Calculated properties

DFT (r2SCAN) predicts that Ga2 Sc5 Sn2 [No. 64] has an intensity reflection coefficient at 450 nm of 43 %, an intensity reflection coefficient at 550 nm of 42 %, an intensity reflection coefficient at 633 nm of 49 % and an intensity reflection coefficient at 650 nm of 51 %.
DFT (r2SCAN) gives Ge1 Pd2 Rh1 [No. 69] an intensity reflection coefficient at 450 nm of 57 %, an intensity reflection coefficient at 550 nm of 60 %, an intensity reflection coefficient at 633 nm of 60 % and an intensity reflection coefficient at 650 nm of 60 %.
DFT (r2SCAN) gives ordered BaGa2.5Al1.5 [No. 115] an intensity reflection coefficient at 450 nm of 63 %, an intensity reflection coefficient at 550 nm of 60 %, an intensity reflection coefficient at 633 nm of 58 % and an intensity reflection coefficient at 650 nm of 58 %.
DFT (r2SCAN) predicts that CaPd5As2 [Immm] has an intensity reflection coefficient at 450 nm of 45 %, an intensity reflection coefficient at 550 nm of 51 %, an intensity reflection coefficient at 633 nm of 50 % and an intensity reflection coefficient at 650 nm of 51 %.
DFT (r2SCAN) gives Ga7 Mg1 Zn2 [No. 65] an intensity reflection coefficient at 450 nm of 81 %, an intensity reflection coefficient at 550 nm of 81 %, an intensity reflection coefficient at 633 nm of 81 % and an intensity reflection coefficient at 650 nm of 80 %.
DFT (r2SCAN) predicts that La2 Rh1 Sn6 [No. 38] has an intensity reflection coefficient at 450 nm of 48 %, an intensity reflection coefficient at 550 nm of 51 %, an intensity reflection coefficient at 633 nm of 54 % and an intensity reflection coefficient at 650 nm of 53 %.
DFT (r2SCAN) gives Ga1 Mn1 Pt1 Zn1 [No. 119] an intensity reflection coefficient at 450 nm of 62 %, an intensity reflection coefficient at 550 nm of 54 %, an intensity reflection coefficient at 633 nm of 53 % and an intensity reflection coefficient at 650 nm of 53 %.
DFT (r2SCAN) predicts that Pt9 Sc1 Sn2 [No. 123] has an intensity reflection coefficient at 450 nm of 61 %, an intensity reflection coefficient at 550 nm of 63 %, an intensity reflection coefficient at 633 nm of 58 % and an intensity reflection coefficient at 650 nm of 56 %.
DFT (r2SCAN) predicts that ordered Mg0.5Zn1.5Pd [No. 15] has an intensity reflection coefficient at 450 nm of 48 %, an intensity reflection coefficient at 550 nm of 58 %, an intensity reflection coefficient at 633 nm of 70 % and an intensity reflection coefficient at 650 nm of 71 %.
DFT (r2SCAN) gives Ag7 Ba2 Zn1 [No. 115] an intensity reflection coefficient at 450 nm of 67 %, an intensity reflection coefficient at 550 nm of 71 %, an intensity reflection coefficient at 633 nm of 68 % and an intensity reflection coefficient at 650 nm of 66 %.
DFT (r2SCAN) gives Ge3 La4 [No. 220] an intensity reflection coefficient at 450 nm of 43 %, an intensity reflection coefficient at 550 nm of 45 %, an intensity reflection coefficient at 633 nm of 43 % and an intensity reflection coefficient at 650 nm of 44 %.
DFT (r2SCAN) gives As3 Ge3 Y10 [No. 189] an intensity reflection coefficient at 450 nm of 41 %, an intensity reflection coefficient at 550 nm of 42 %, an intensity reflection coefficient at 633 nm of 45 % and an intensity reflection coefficient at 650 nm of 46 %.
DFT (r2SCAN) predicts that Cu1 In1 [No. 63] has an intensity reflection coefficient at 450 nm of 74 %, an intensity reflection coefficient at 550 nm of 72 %, an intensity reflection coefficient at 633 nm of 69 % and an intensity reflection coefficient at 650 nm of 70 %.
DFT (r2SCAN) predicts that Ca2 Cu3 Ga4 Rh1 [No. 115] has an intensity reflection coefficient at 450 nm of 60 %, an intensity reflection coefficient at 550 nm of 68 %, an intensity reflection coefficient at 633 nm of 73 % and an intensity reflection coefficient at 650 nm of 73 %.
DFT (r2SCAN) predicts that Al4 Ir1 Ni1 Ru2 [No. 166] has an intensity reflection coefficient at 450 nm of 45 %, an intensity reflection coefficient at 550 nm of 46 %, an intensity reflection coefficient at 633 nm of 46 % and an intensity reflection coefficient at 650 nm of 46 %.
DFT (r2SCAN) gives Ag1 Ba1 Ge2 In1 [No. 119] an intensity reflection coefficient at 450 nm of 49 %, an intensity reflection coefficient at 550 nm of 50 %, an intensity reflection coefficient at 633 nm of 49 % and an intensity reflection coefficient at 650 nm of 49 %.
DFT (r2SCAN) gives Nb3 Ru4 V1 [No. 123] an intensity reflection coefficient at 450 nm of 63 %, an intensity reflection coefficient at 550 nm of 60 %, an intensity reflection coefficient at 633 nm of 57 % and an intensity reflection coefficient at 650 nm of 57 %.
DFT (r2SCAN) predicts that Pt3 Se4 [No. 227] has an intensity reflection coefficient at 450 nm of 47 %, an intensity reflection coefficient at 550 nm of 56 %, an intensity reflection coefficient at 633 nm of 54 % and an intensity reflection coefficient at 650 nm of 56 %.
DFT (r2SCAN) predicts that Ca2 Ga2 Pt1 [No. 12] has an intensity reflection coefficient at 450 nm of 45 %, an intensity reflection coefficient at 550 nm of 54 %, an intensity reflection coefficient at 633 nm of 54 % and an intensity reflection coefficient at 650 nm of 54 %.
DFT (r2SCAN) gives Ir2 La1 P2 [No. 139] an intensity reflection coefficient at 450 nm of 38 %, an intensity reflection coefficient at 550 nm of 46 %, an intensity reflection coefficient at 633 nm of 51 % and an intensity reflection coefficient at 650 nm of 52 %.
DFT (r2SCAN) gives Cu1 La2 Rh4 Sn3 [No. 115] an intensity reflection coefficient at 450 nm of 52 %, an intensity reflection coefficient at 550 nm of 51 %, an intensity reflection coefficient at 633 nm of 56 % and an intensity reflection coefficient at 650 nm of 55 %.
DFT (r2SCAN) predicts that Mo3 Zr1 [No. 123] has an intensity reflection coefficient at 450 nm of 56 %, an intensity reflection coefficient at 550 nm of 56 %, an intensity reflection coefficient at 633 nm of 64 % and an intensity reflection coefficient at 650 nm of 64 %.
DFT (r2SCAN) gives Ga3 Ni2 Ru1 Zr3 [No. 189] an intensity reflection coefficient at 450 nm of 53 %, an intensity reflection coefficient at 550 nm of 51 %, an intensity reflection coefficient at 633 nm of 48 % and an intensity reflection coefficient at 650 nm of 48 %.
DFT (r2SCAN) predicts that Mo1 Nb4 Ta2 [No. 2] has an intensity reflection coefficient at 450 nm of 55 %, an intensity reflection coefficient at 550 nm of 55 %, an intensity reflection coefficient at 633 nm of 57 % and an intensity reflection coefficient at 650 nm of 58 %.